First-principles data

crystal, space group, method, remark, result
CoAs2, Pnnm, r2SCAN with spin–orbit coupling, "The undoped crystal's own electrons and holes change the coefficient by 10 μV/K or more up to 10²¹ per cm³ at 300 K, up to 10²¹ at 600 K and up to 10²¹ at 900 K, and the second set's often at heavier doping and lower temperature too. Those values, of which some even have their sign reversed, hang on the overlap, and on giving electrons and holes the same relaxation time. r2SCAN can close a real gap. HSE06 gives these bands no gap", "S (undoped, τ ∝ 1/DOS, 300 K) -18 μV K⁻¹; S (undoped, τ ∝ 1/DOS, 600 K) -34 μV K⁻¹; S (undoped, τ ∝ 1/DOS, 900 K) -49 μV K⁻¹"
SrPt2SnSi, P4/nmm, DFT (r2SCAN), -, average volume per atom 20 A^3/atom